First-principles data

[DFT-HSE06] K2 O2 Rh1 in Immm, No. 71: magnetic moment per formula unit = 1.0 μB
[r2SCAN+rVV10] Bi1 Lu1 Pb1 in P4/nmm, No. 129: total magnetic moment per formula unit = 0.00 μB